Computed values

When AgCuSe (eucairite) is measured, the density is 7.7 g/cm³. DFT-r2SCAN gives AgCuSe (space group Pnma) an energy above hull of 27 meV/atom, a cohesive energy of 3.22 eV/atom and a density of 7.22 g/cm³.
r2SCAN+rVV10 gives KTcBr6Cl (space group P1) an energy above hull of 103 meV/atom, a cohesive energy of 2.74 eV/atom and a density of 3.73 g/cm³.
DFT-r2SCAN predicts that SrGa2SiO6 (space group C2/c) has an energy above hull of 60 meV/atom, a cohesive energy of 5.54 eV/atom and a density of 4.29 g/cm³.
r2SCAN+U gives MgTiSn(PO4)3 (space group R3c) an energy above hull of 39 meV/atom, a density of 3.50 g/cm³ and a formation energy with spin-orbit coupling of -2.629 eV/atom.
r2SCAN+rVV10 gives ordered Mg0.2Cd0.8Te (space group R3m) an energy above hull of 1 meV/atom, a cohesive energy of 2.58 eV/atom, a density of 5.37 g/cm³ and a formation energy with spin-orbit coupling of -0.610 eV/atom.
r2SCAN+rVV10 predicts that Cs3BaSr2Br9 (space group P-3m1) has an energy above hull of 75 meV/atom, a cohesive energy of 3.70 eV/atom and a density of 3.62 g/cm³.
r2SCAN+rVV10 gives FrCmCl4 (space group P-1) an energy above hull of 10 meV/atom, a density of 5.40 g/cm³, a net moment of 0.00 μB per formula unit and a formation energy with spin-orbit coupling of -2.521 eV/atom.
r2SCAN+rVV10 predicts that Gd2H2Br3Cl (space group P3m1) has an energy above hull of 0.0 meV/atom, a cohesive energy of 4.20 eV/atom and a density of 5.60 g/cm³.
DFT-r2SCAN gives CsPbGaF6 (space group P312) an energy above hull of 53 meV/atom, a cohesive energy of 4.11 eV/atom, a density of 4.58 g/cm³ and a formation energy with spin-orbit coupling of -2.780 eV/atom.
r2SCAN+rVV10 predicts that Cu2TeCl6 (space group R-3) has an energy above hull of 63 meV/atom, a cohesive energy of 2.77 eV/atom, a density of 3.67 g/cm³ and a formation energy with spin-orbit coupling of -0.694 eV/atom.
r2SCAN+rVV10 gives Cs3RbRh2O6 (space group C2/m) an energy above hull of 88 meV/atom, a cohesive energy of 3.87 eV/atom and a density of 4.56 g/cm³.
DFT-r2SCAN predicts that Li2CuSbS4 (space group I-42m) has an energy above hull of 21 meV/atom, a cohesive energy of 3.43 eV/atom, a density of 3.29 g/cm³ and a formation energy with spin-orbit coupling of -0.748 eV/atom.
r2SCAN+U gives LiGdCu2F8 (space group I422) an energy above hull of 35 meV/atom and a density of 5.14 g/cm³.
r2SCAN+rVV10 predicts that RaTe2 (space group C2/c) has an energy above hull of 31 meV/atom, a cohesive energy of 3.56 eV/atom, a density of 6.17 g/cm³ and a formation energy with spin-orbit coupling of -1.328 eV/atom.
r2SCAN+rVV10 gives C13H14N2O4 (space group P21) an energy above hull of 193 meV/atom, a cohesive energy of 4.95 eV/atom and a density of 1.53 g/cm³.
r2SCAN+rVV10 predicts that LaAgI4 (space group C2/m) has an energy above hull of 70 meV/atom, a cohesive energy of 3.40 eV/atom, a density of 5.28 g/cm³ and a formation energy with spin-orbit coupling of -1.187 eV/atom.
r2SCAN+rVV10 gives CrSe3 (space group P21/c) an energy above hull of 4 meV/atom, a cohesive energy of 3.48 eV/atom and a density of 5.40 g/cm³.
r2SCAN+U predicts that Sm-211 (BaSm2CuO5) (remark: 4f levels left out) has an energy above hull of 0.0 meV/atom, a density of 7.43 g/cm³ and a net moment without 4f moments of 0.00 μB per formula unit.
DFT-r2SCAN predicts that LaMg2TaN4 (space group Pmn21) has an energy above hull of 15 meV/atom, a cohesive energy of 5.67 eV/atom, a density of 5.87 g/cm³ and a formation energy with spin-orbit coupling of -1.360 eV/atom.
DFT-r2SCAN predicts that Na2MnAlS4 (space group I-4) has an energy above hull of 67 meV/atom, a cohesive energy of 3.82 eV/atom and a density of 2.47 g/cm³.
r2SCAN+U predicts that Mn3Fe(PO4)4 (space group Pm) has an energy above hull of 14 meV/atom and a density of 3.62 g/cm³.
DFT-r2SCAN gives CaEuNBr (space group R3m) an energy above hull of 9 meV/atom, a cohesive energy of 4.21 eV/atom and a density of 5.53 g/cm³.
r2SCAN+U gives Ag2PuCl6 (space group Pnnm) an energy above hull of 4 meV/atom and a density of 4.61 g/cm³.
DFT-r2SCAN gives AgRuVO6 (space group C2/c) an energy above hull of 66 meV/atom, a cohesive energy of 4.80 eV/atom and a density of 5.76 g/cm³.